Task: estimate the r²SCAN result for the (210) facet of Na6CaBr8 (space group No. 225).
Answer: E_surf 0.27 J/m^2

Q: What does r²SCAN give for the (103) facet of Y4Co3Ga16 (space group No. 123) (non-spin-polarized)?
A: The E_surf is 1.32 J/m^2.

Q: What does GGA-PBEsol give for the (331) facet of VNiBe2 (space group No. 225)?
A: The E_surf is 2.63 J/m^2.

Task: estimate the r²SCAN+U result for the (311) facet of V2SiO4 (space group No. 227).
Answer: E_surf 1.91 J/m^2

Task: estimate the HSE result for the (100) facet of TaIr2Cu (space group No. 139) (film thickness 5.9 Å) (remark: doubtful: it includes the strain energy of another functional's geometry).
Answer: E_surf 3.06 J/m^2

Task: estimate the r²SCAN+rVV10 result for the (12-1) facet of Cu2ZnSnTe2Se2 (space group No. 5).
Answer: E_surf 0.53 J/m^2

Task: estimate the r²SCAN result for the (331) facet of pyrochlore Tl2Ru2O7.
Answer: E_surf 1.04 J/m^2

Task: estimate the r²SCAN result for the (114) facet of Ca2YGa8 (space group No. 71) (Ga termination above Ga, Ga and Ca).
Answer: E_surf 0.83 J/m^2